DFT results

## monoclinic Mg$_{2}$SeIBr (C2/m)
PET-OMAD-S+D3(BJ) (machine-learned potential) results
bulk modulus: 31 GPa

## orthorhombic Ag$_{2}$SnSeS$_{2}$ (Cmc2$_{1}$)
r2SCAN+rVV10 results
bulk modulus: 53 GPa

## AgRhF5 (C2/c)
DFT (r2SCAN) results
bulk modulus: 34 GPa

## triclinic MgVO(PO$_{4}$) (P$\bar{1}$)
r2SCAN+U results
bulk modulus: 120 GPa

## hexagonal Sc$_{3}$IrAl$_{3}$Si$_{2}$ (P$\bar{6}$2m)
DFT (PBEsol) results
bulk modulus: 121 GPa

## La2GaAl7 (P-4m2)
DFT (PBEsol) results
bulk modulus: 74 GPa

## monoclinic NbP$_{2}$ (niobium diphosphide) (C2/m)
DFT (r2SCAN) results
bulk modulus: 160 GPa

## monoclinic BeGaSiN$_{3}$ (Cc)
DFT (r2SCAN) results
bulk modulus: 219 GPa

## triclinic RbNbO$_{3}$ (rubidium niobate) (P$\bar{1}$)
DFT (r2SCAN) results
bulk modulus: 45 GPa

## trigonal SrTlO$_{6}$Br (P312)
hybrid DFT (HSE06) results
bulk modulus: 87 GPa

## orthorhombic SrZn$_{2}$AlGe (Imm2)
DFT (r2SCAN) results
bulk modulus: 64 GPa

## tetragonal Sc$_{3}$NiRu$_{2}$ (P4/mmm)
DFT (r2SCAN) results
bulk modulus: 139 GPa

## orthorhombic ordered Mg$_{0.25}$Zn$_{0.75}$Te$_{0.25}$S$_{0.5}$Se$_{0.25}$ (Amm2)
hybrid DFT (HSE06) results
bulk modulus: 58 GPa

## LaYO3 (Imma)
DFT (PBEsol) results
bulk modulus: 137 GPa

## hexagonal YPt$_{6}$Ga$_{4}$ (P$\bar{6}$m2)
DFT (r2SCAN) results
bulk modulus: 182 GPa

## MoPdPt (Cmmm), 1 + 1 superlattice
DFT (r2SCAN) results
bulk modulus: 243 GPa

## tetragonal ScAl$_{3}$As$_{4}$S$_{16}$ (I$\bar{4}$)
PET-OMat-S (machine-learned potential) results
remark: doubtful: the cell is unstable against strain in DFT
bulk modulus: 16 GPa

## monoclinic ScGaAl$_{2}$O$_{6}$ (C2/c)
DFT (r2SCAN) results
bulk modulus: 182 GPa

## Y4CuTe3 (Cmmm)
r2SCAN+rVV10 results
bulk modulus: 63 GPa

## ScTaAl4 (F-43m)
DFT (r2SCAN) results
bulk modulus: 127 GPa

## tetragonal YCuSn$_{2}$ (P4/nmm)
DFT (r2SCAN) results
bulk modulus: 70 GPa

## tetragonal Sc$_{2}$Ni$_{4}$Pd$_{2}$B (P4/mmm)
DFT (r2SCAN) results
bulk modulus: 170 GPa

## cubic Ge$_{5}$S$_{6}$ (F$\bar{4}$3m)
DFT (r2SCAN) results
bulk modulus: 32 GPa

## NASICON-type Ti$_{4}$Sn(PO$_{4}$)$_{6}$
DFT (r2SCAN) results
bulk modulus: 70 GPa